DFT results

Formula  Space group  Case  Method  Remark  Result
GeP₂  Pbam, orthorhombic  calculated at 600 K  r2SCAN+rVV10  -  κL 10 W/m-K; isotopically pure κph 11 W/m-K; lattice contribution to the thermal conductivity with 100 nm grains 7.0 W/m-K; lattice contribution to the thermal diffusivity 5.4 mm²/s; isochoric heat capacity Cv 1.88 MJ/(m³ K); anharmonic phonon linewidth as a percentage of phonon frequency (weighted by heat capacity) 0.89
AlGeS  R3̄m, rhombohedral  calculated at 600 K  r2SCAN+rVV10  -  κL 10 W/m-K; isotopically pure κph 11 W/m-K; lattice contribution to the thermal conductivity with 100 nm grains 6.5 W/m-K; lattice contribution to the thermal diffusivity 5.8 mm²/s; isochoric heat capacity Cv 1.81 MJ/(m³ K); anharmonic phonon linewidth as a percentage of phonon frequency (weighted by heat capacity) 1.5
beta-WB  Cmcm  at 600 K  r2SCAN  metallic, and in good metals electrons carry most of the heat; by r2SCAN, their part is 56 W/(m K) at 300 K; the lattice part leaves out scattering by electrons, so may be too high  lattice thermal conductivity κL in the a direction 12 W/m-K; κL along b 13 W/m-K; phonon thermal conductivity parallel to c 14 W/m-K
CoSnO3  R-3  at 600 K  r2SCAN+U  -  lattice thermal conductivity κL in the a direction 5.3 W/m-K; κL along b 5.3 W/m-K; phonon thermal conductivity parallel to c 4.7 W/m-K
Na₂Mg₂P₃O₉N  P2₁3, cubic  calculated at 600 K  r2SCAN  -  κL 1.4 W/m-K; isotopically pure κph 1.4 W/m-K; lattice contribution to the thermal conductivity with 100 nm grains 1.3 W/m-K; lattice contribution to the thermal diffusivity 0.47 mm²/s; isochoric heat capacity Cv 3.09 MJ/(m³ K); anharmonic phonon linewidth as a percentage of phonon frequency (weighted by heat capacity) 5.8
CoTi₄(PO₄)₆  R3̄, rhombohedral  calculated at 300 K  r2SCAN+U  -  lattice thermal conductivity κL in the a direction 2.8 W/m-K; κL along b 2.8 W/m-K; phonon thermal conductivity parallel to c 2.3 W/m-K
Al₂MoO₆  P4₂/mnm, tetragonal  calculated at 300 K  r2SCAN  -  lattice thermal conductivity κL in the a direction 12 W/m-K; κL along b 12 W/m-K; phonon thermal conductivity parallel to c 9.8 W/m-K
CoZrBr₆  C2/c, monoclinic  calculated at 300 K  r2SCAN+U+rVV10  -  lattice thermal conductivity κL in the a direction 1.4 W/m-K; κL along b 1.4 W/m-K; phonon thermal conductivity parallel to c 0.52 W/m-K
Rb2MoO3(SeO3)  Pnma  at 300 K  r2SCAN  -  κL 0.76 W/m-K; isotopically pure κph 0.78 W/m-K; lattice contribution to the thermal conductivity with 100 nm grains 0.72 W/m-K; lattice contribution to the thermal diffusivity 0.41 mm²/s; isochoric heat capacity Cv 1.87 MJ/(m³ K)
Ca₃Ga₂P₄  C2/c, monoclinic  calculated at 300 K  r2SCAN  -  lattice thermal conductivity κL in the a direction 2.1 W/m-K; κL along b 2.2 W/m-K; phonon thermal conductivity parallel to c 1.9 W/m-K
IrSiSe  P21/c  at 600 K  r2SCAN  -  κL 12 W/m-K; isotopically pure κph 12 W/m-K; lattice contribution to the thermal conductivity with 100 nm grains 6.6 W/m-K; lattice contribution to the thermal diffusivity 5.1 mm²/s; isochoric heat capacity Cv 2.31 MJ/(m³ K); anharmonic phonon linewidth as a percentage of phonon frequency (weighted by heat capacity) 0.92
cubic Ca₃PCl₃  -  calculated at 300 K  r2SCAN+rVV10  -  κL 4.6 W/m-K; isotopically pure κph 4.7 W/m-K; lattice contribution to the thermal conductivity with 100 nm grains 3.2 W/m-K; lattice contribution to the thermal diffusivity 3.1 mm²/s; isochoric heat capacity Cv 1.50 MJ/(m³ K); anharmonic phonon linewidth as a percentage of phonon frequency (weighted by heat capacity) 2.2
Ba₂CuWO₆  I4/mmm, tetragonal  calculated at 600 K  r2SCAN  -  κL 2.6 W/m-K; isotopically pure κph 2.6 W/m-K; lattice contribution to the thermal conductivity with 100 nm grains 2.3 W/m-K; lattice contribution to the thermal diffusivity 0.91 mm²/s; isochoric heat capacity Cv 2.89 MJ/(m³ K); anharmonic phonon linewidth as a percentage of phonon frequency (weighted by heat capacity) 4.9
Hf₇TiO₁₆  P1, triclinic  calculated at 300 K  r2SCAN  -  lattice thermal conductivity κL in the a direction 4.8 W/m-K; κL along b 4.9 W/m-K; phonon thermal conductivity parallel to c 4.3 W/m-K
calcite-type NiCO₃  -  calculated at 600 K  r2SCAN+U  -  lattice thermal conductivity κL in the a direction 7.0 W/m-K; κL along b 7.0 W/m-K; phonon thermal conductivity parallel to c 6.7 W/m-K
Mg₂In₂Se₅  P3̄m1, trigonal  calculated at 300 K  r2SCAN+rVV10  -  κL 3.6 W/m-K; isotopically pure κph 3.6 W/m-K; lattice contribution to the thermal conductivity with 100 nm grains 2.5 W/m-K; lattice contribution to the thermal diffusivity 2.3 mm²/s; isochoric heat capacity Cv 1.54 MJ/(m³ K); anharmonic phonon linewidth as a percentage of phonon frequency (weighted by heat capacity) 3.5
Ba₅Sb₃F  I4/mcm, tetragonal  calculated at 300 K  r2SCAN+rVV10  -  lattice thermal conductivity κL in the a direction 0.51 W/m-K; κL along b 0.51 W/m-K; phonon thermal conductivity parallel to c 0.45 W/m-K
CuPtF₆  P1̄, triclinic  calculated at 300 K  r2SCAN  -  κL 3.1 W/m-K; isotopically pure κph 3.1 W/m-K; lattice contribution to the thermal conductivity with 100 nm grains 2.6 W/m-K; lattice contribution to the thermal diffusivity 1.1 mm²/s; isochoric heat capacity Cv 2.81 MJ/(m³ K); anharmonic phonon linewidth as a percentage of phonon frequency (weighted by heat capacity) 3.4
A-type Eu2O3  P-3m1  at 600 K  r2SCAN  -  lattice thermal conductivity κL in the a direction 3.3 W/m-K; κL along b 3.3 W/m-K; phonon thermal conductivity parallel to c 3.1 W/m-K
Sr₂O(CN₂)  R3̄m, rhombohedral  calculated at 300 K  r2SCAN  -  κL 4.5 W/m-K; isotopically pure κph 4.5 W/m-K; lattice contribution to the thermal conductivity with 100 nm grains 3.4 W/m-K; lattice contribution to the thermal diffusivity 2.4 mm²/s; isochoric heat capacity Cv 1.88 MJ/(m³ K); anharmonic phonon linewidth as a percentage of phonon frequency (weighted by heat capacity) 3.8
Zr3Ge  P42/n  at 600 K  r2SCAN  metallic, and in good metals electrons carry most of the heat; the lattice part leaves out scattering by electrons, so may be too high  κL 2.3 W/m-K; isotopically pure κph 2.3 W/m-K; lattice contribution to the thermal conductivity with 100 nm grains 1.8 W/m-K; lattice contribution to the thermal diffusivity 1.2 mm²/s; isochoric heat capacity Cv 1.94 MJ/(m³ K); anharmonic phonon linewidth as a percentage of phonon frequency (weighted by heat capacity) 1.3
LuWO₄  P2/c, monoclinic  calculated at 600 K  r2SCAN+U  -  κL 3.4 W/m-K; isotopically pure κph 3.4 W/m-K; lattice contribution to the thermal conductivity with 100 nm grains 2.8 W/m-K; lattice contribution to the thermal diffusivity 1.1 mm²/s; isochoric heat capacity Cv 3.25 MJ/(m³ K); anharmonic phonon linewidth as a percentage of phonon frequency (weighted by heat capacity) 4.6
La₄MgSi₃O₁₃  P6₃, hexagonal  calculated at 600 K  r2SCAN  -  κL 1.2 W/m-K; isotopically pure κph 1.3 W/m-K; lattice contribution to the thermal conductivity with 100 nm grains 1.2 W/m-K; lattice contribution to the thermal diffusivity 0.44 mm²/s; isochoric heat capacity Cv 2.84 MJ/(m³ K); anharmonic phonon linewidth as a percentage of phonon frequency (weighted by heat capacity) 7.3
NdTa₇O₁₉  P6̄c2, hexagonal  calculated at 300 K  r2SCAN  -  κL 2.1 W/m-K; isotopically pure κph 2.1 W/m-K; lattice contribution to the thermal conductivity with 100 nm grains 1.6 W/m-K; lattice contribution to the thermal diffusivity 0.84 mm²/s; isochoric heat capacity Cv 2.49 MJ/(m³ K)